At the r²SCAN level, Mo3CrB4 (space group Amm2) shows a Curie temperature of 302 K, a mean-field transition temperature TMF of 450 K, a ΘCW of 450 K and a spin wave (SW) bandwidth WSW of 261 meV. According to r²SCAN, AlCr2VS6 (space group #146) has a bulk modulus of 104 GPa. At the r2SCAN+rVV10 level, KCeSiS4 (space group #4) shows a me* (DOS) of 14 m0, an effective density of states at the conduction band edge at 300 K of 1.3e+21 cm^-3, an E(next same-spin CB) − E(lowest CB) of 0.00 eV, a spin splitting between the conduction band edges of 0.71 eV, a density of states effective mass of holes of 16 m0 and a Nv at 300 K of 1.6e+21 cm^-3. At the MACE-MPA-0 (machine-learned potential) level, Sr3Sc2ZrO9 (space group #164) (remark: without LO-TO splitting) shows a highest phonon wavenumber at q = 0 (without LO–TO splitting) of 713 cm⁻¹. At the r²SCAN level, the (001) surface plane of SrAl3 (space group #63) shows a work function φ of 3.6 eV. According to r²SCAN, Ag5Se2S (space group #44) has an unscreened Drude plasma energy of 2.69 eV, a minimum Drude plasma frequency over polarization directions of 2.56 eV, an energy of the lowest plasmon mode of 1.28 eV, a spectral width of the transmission window above the plasmon of 0.00 eV, a solar energy absorption of an opaque layer of 70 % and a T_lum (film thickness 10 nm) of 60 %. At the rev-vdW-DF2 level, Mg2TiS4 (space group #65) shows a ΔHf of -1.4 eV/atom. According to r²SCAN, the (010) surface plane of ThAl4Si2 (space group #65) has a surface formation energy of 1.0 J/m². At the PET-MAD-S 1.6 (machine-learned potential) level, Sc3InAl2N6 (space group #38) shows a ΔHf of -1.5 eV/atom. At the r2SCAN+rVV10 level, Fm-3m Pd(100) on I4/mmm Sr2ZnN2(001), fit 2 (remark: this method failed a lab check: work of separation) shows a work of interfacial separation of 1.57 J/m². At the r2SCAN+DMFT at 600 K level, Li8Mn3Sn4O15 (space group #8) (double counting: following, kelvin: 600) shows a magnetic-ion character at the poorer band edge in DMFT, set to 0 if gapless or if a wide band determines the gap of 0.00 %. According to r²SCAN, Hf2RuPd (space group #123) has an elastic constant C11 of 282 GPa, an elastic constant C12 of 125 GPa, an elastic constant C13 of 149 GPa, an elastic constant C33 of 235 GPa, an elastic constant C44 of 62.2 GPa and an elastic constant C66 of 57.8 GPa.